formula & symmetry & case & functional & vibrational entropy at 600 K by SCPH in a potential corrected to PBEsol [J/(mol K)] & temperature from which it is stable by SCPH in a potential corrected to PBEsol [K] & anharmonicity σ, without zero-point motion, at 600 K by SCPH in a potential corrected to PBEsol \\
\hline
Cs2KBi & P63/mmc & temperature: 600 & self-consistent phonons (a learned potential corrected by PBEsol, on DFT's structure as the potential relaxed it when warm) & 312.8 & 0.0 & 0.59 \\